Computed values

- Heusler NbRu2Ga: HSE06 unit cell volume 230.7 Å³, number of atoms in the cell 16
- Sr2NiAu3Zn4 (space group Amm2): r2SCAN volume of the conventional unit cell (Z = 2) 407.2 Å³
- delta-WC: PBEsol unit cell volume 20.64 Å³, number of atoms in the cell 2
- SrCa2O3 (space group P-3m1): r2SCAN volume of the unit cell 89.22 Å³, number of formula units Z 1